Computed values

## FeCoAl2 in P4/mmm
PBEsol+DMFT results
electronic heat capacity coefficient γ: 13.668 mJ/(mol K²)